Simulation summary

monoclinic AlB3P3As (space group Pm, #6) by GFN1-xTB (tight binding) -> lowest optical phonon frequency at Γ (imaginary shown as negative) -50.06 cm^-1
PdIn (space group P63/mmc), on the lattice of AuIn by SevenNet-0 (machine-learned potential) -> lowest optical phonon frequency at Γ (imaginary shown as negative) 54.34 cm^-1
cubic strontium hexafluorozirconate (SrZrF6) (space group Fm-3m, #225) by GGA-PBEsol -> lowest optical phonon frequency at Γ (imaginary shown as negative) 29.15 cm^-1, average ε∞ 1.920, static refractive index n(0) averaged over directions 1.386, ne − no 0.000
tetragonal GaNiZr4 (space group I422, #97) by GGA-PBEsol -> lowest optical phonon frequency at Γ (imaginary shown as negative) -33.79 cm^-1